DFT results

## Ho<sub>4</sub>GeSi<sub>3</sub> (Pmm2)
DFT (r2SCAN) results
volumetric mass density: 7.93 g/cm³
E<sub>hull</sub> (compound itself excluded from the hull): 6 meV/atom
Fermi-level density of states: 0.44 per eV per atom

## TmTa<sub>3</sub>C<sub>4</sub> (Cmmm)
DFT (r2SCAN) results
volumetric mass density: 13.35 g/cm³
E<sub>hull</sub> (compound itself excluded from the hull): -5 meV/atom
Fermi-level density of states: 0.27 per eV per atom

## SiSe (silicon monoselenide) (Pnma)
optB86b-vdW results
volumetric mass density: 4.27 g/cm³
Fermi-level density of states: 0.04 per eV per atom

## Li<sub>2</sub>RuO<sub>3</sub> (lithium ruthenate) (P2<sub>1</sub>/m)
DFT (r2SCAN) results
volumetric mass density: 5.21 g/cm³
E<sub>hull</sub> (compound itself excluded from the hull): -12 meV/atom
cohesive energy (E<sub>coh</sub>): 4.71 eV/atom
Fermi-level density of states: 0.04 per eV per atom

## AlTaO4 (C2/m)
DFT (r2SCAN) results
volumetric mass density: 6.41 g/cm³
E<sub>hull</sub> (compound itself excluded from the hull): 7 meV/atom
cohesive energy (E<sub>coh</sub>): 7.02 eV/atom
experimental value: AlTaO4 (alumotantite, Pbcn): density = 7.47 g/cm³

## AuGa<sub>2</sub>AlSb<sub>4</sub> (C2/m)
DFT (r2SCAN) results
volumetric mass density: 7.347 g/cm³
mean nearest-neighbour (NN) spacing: 2.833 Å
a: 14.86 Å
unit-cell parameter b: 4.118 Å
c-axis lattice parameter: 7.105 Å
β angle of the conventional unit cell: 117.9 °

## Ta<sub>2</sub>O<sub>5</sub>-PbO-TiO<sub>2</sub>-GeO<sub>2</sub> glass (38.9 mol% Ta<sub>2</sub>O<sub>5</sub>, 11.1 mol% TiO<sub>2</sub> and 9.7 mol% GeO<sub>2</sub>, balance PbO)
r2SCAN+rVV10 results
remark: a learned potential made the glass
gravimetric density: 7.405 g/cm³
Young's modulus: 68.676 GPa
mean coordination of the cations: 5.660
bond length averaged over all bonds: 2.139 Å
formation energy: -2.645 eV/atom

## Zr<sub>5</sub>Pb<sub>3</sub>Ge (P6<sub>3</sub>/mcm)
DFT (r2SCAN) results
volumetric mass density: 9.56 g/cm³
E<sub>hull</sub> (compound itself excluded from the hull): -55 meV/atom
cohesive energy (E<sub>coh</sub>): 5.11 eV/atom
Fermi-level density of states: 0.56 per eV per atom